Computed values

Crystal, Symmetry, Theory, Remark, Result
YTe3, No. 63, BEEF-vdW, -, volume of the conventional unit cell (16 atoms) 502.6 Å³; volume per atom 31.41 Å³
AgSbO3, No. 12, r²SCAN, -, unit cell volume (20 atoms) 282.8 Å³; volume per atom 14.14 Å³
Sr2MnO3, No. 71, PET-OMat-S (machine-learned potential), -, volume of the conventional unit cell 181.6 Å³; number of formula units Z 2
Al7P2N3Sb2, No. 8, PBEsol, -, unit cell volume 473.6 Å³; number of atoms in the cell 28
CaPb3, No. 221, LDA, -, cell volume (4 atoms) 110.0 Å³; volume per atom 27.50 Å³
LiGe2Br5, No. 12, r2SCAN+rVV10, -, volume of the unit cell (16 atoms) 443.7 Å³
defect chalcopyrite ZnGa2Se4, I-4, HSE06, -, unit-cell volume (14 atoms) 343.0 Å³
Ag4In2Ga5, No. 71, r²SCAN, -, unit cell volume (22 atoms) 424.4 Å³; volume per atom 19.29 Å³
Z-phase TaCrN, P4/nmm, HSE06, -, volume of the conventional unit cell 65.32 Å³; number of atoms in the cell 6
LiAlSe2, No. 122, MACE-MPA-0 (machine-learned potential), -, volume of the conventional unit cell (Z = 4) 379.4 Å³
ZnTiO3, No. 2, r2SCAN+D3(BJ), -, cell volume V (Z = 2) 138.2 Å³
GdPd2Pb, No. 225, r²SCAN, -, conventional cell volume 325.8 Å³; number of formula units Z 4
rhombohedral Bi2Te3, R-3m, AM05, it relaxed far from the starting structure, "unit cell volume (hexagonal axes, 15 atoms) 756.5 Å³"
Ba3PuSb2O9, No. 164, r²SCAN, -, conventional cell volume 235.7 Å³; number of formula units Z 1; volume per atom 15.71 Å³
Sn2SI2, No. 166, rev-vdW-DF2, -, "unit cell volume (hexagonal axes, 15 atoms) 502.6 Å³; volume per atom 33.51 Å³"
TiTa2, No. 139, r2SCAN+SOC, -, cell volume V 106.1 Å³; number of formula units Z 2
LiBaB9O15, No. 161, r²SCAN, -, cell volume V (hexagonal axes) 1788 Å³; number of formula units Z 6
V6RhSi, Pm-3, HISS, -, unit cell volume 102.0 Å³; number of formula units Z 1
Sr5N2SeS, No. 8, LDA, -, cell volume 437.3 Å³; number of formula units Z 2
ZrW2O8, P213, PBEsol, -, unit cell volume (Z = 4) 779.7 Å³; volume per atom 17.72 Å³
TiSi2-type TiGe2, -, PBEsol, -, unit-cell volume 372.1 Å³; number of formula units Z 8
V3Mo5, No. 123, SG4, -, cell volume V (Z = 1) 115.2 Å³
Ba4AsBrCl4, No. 8, PBEsol, -, unit cell volume 714.4 Å³; number of atoms in the cell 20
BAl3N3P, No. 38, PBEsol, -, cell volume (Z = 2) 177.8 Å³
SiC, Imm2, PET-MAD-S 1.6 (machine-learned potential), -, unit-cell volume 211.6 Å³; number of atoms in the cell 20
KTi2TaO6, No. 99, PBE, not the ground state, unit cell volume 143.0 Å³; number of formula units Z 1; volume per atom 14.30 Å³
BiInTe3, No. 12, PBE+D3(BJ), -, conventional cell volume (20 atoms) 641.2 Å³; volume per atom 32.06 Å³
CaZnSiP2Te, R3m, r²SCAN, -, "conventional cell volume (hexagonal axes, Z = 3) 408.6 Å³"
ZrW3CrN5, R3m, PBEsol, -, unit cell volume (hexagonal axes) 301.5 Å³; number of atoms in the cell 30; volume per atom 10.05 Å³
BaAgSi3, No. 107, r²SCAN, -, unit cell volume 209.9 Å³; number of formula units Z 2
Ca3Cu4Ge4, No. 71, r2SCAN+rVV10, -, unit-cell volume 413.2 Å³; number of atoms in the cell 22
warwickite-type MgInO(BO3), -, r2SCAN+rVV10, -, unit cell volume 295.4 Å³; number of atoms in the cell 28